{"compound": "AuAsO2", "space_group": "P2_1/m, #11", "method": "r2SCAN", "remark": "doubtful: it relaxed to a cell whose proportions differ from the given one's by over 8%", "volume of the unit cell [Å³]": 125.0, "number of formula units Z": 2}
{"compound": "TiPt5Si", "space_group": "P4/mmm, #123", "method": "LDA", "volume of the unit cell (7 atoms) [Å³]": 103.0}
{"compound": "MnCoNi2", "space_group": "Pmmm, #47", "method": "PBEsol", "volume of the unit cell [Å³]": 42.61, "number of atoms in the cell": 4, "volume per atom [Å³]": 10.65}
{"compound": "PdP", "space_group": "P63/mmc", "method": "r2SCAN", "volume of the unit cell [Å³]": 62.24, "number of atoms in the cell": 4, "volume per atom [Å³]": 15.56}